{"compound": "ε-AuSn2", "method": "DFT-PBEsol", "conventional cell volume (24 atoms) [Å³]": 576.0, "volume per atom [Å³]": 24.00}
{"compound": "ScMo5", "space_group": "P4/mmm", "method": "PET-MAD-S 1.6 (machine-learned potential)", "cell volume V (Z = 1) [Å³]": 99.52}
{"compound": "CaScPO", "space_group": "Pmma", "method": "DFT-r2SCAN", "unit cell volume [Å³]": 157.5, "number of formula units Z": 2}
{"compound": "chalcopyrite copper iron disulfide", "method": "r2SCAN+rVV10", "conventional cell volume [Å³]": 284.3, "number of atoms in the cell": 16}